Q: What does r2SCAN with HSE06 band edges give for Ga-site Si in Ga2Zn3CdAg2S8 in P1 (1a site (0.98, 0.99, 0.51), most favorable growth conditions for the defect)?
A: The midgap formation energy is 0.44 eV.